First-principles data

| Compound | Symmetry | Theory | Remark | Net moment [μB/formula unit] |
|---|---|---|---|---|
| CoUBa<sub>2</sub>O<sub>6</sub> | Fm-3m, No. 225 | PBEsol | other calculations of this phase find no net moment | 3.0 |
| Ga<sub>4</sub>CoSr | Pmma, No. 51 | r²SCAN | - | 0.00 |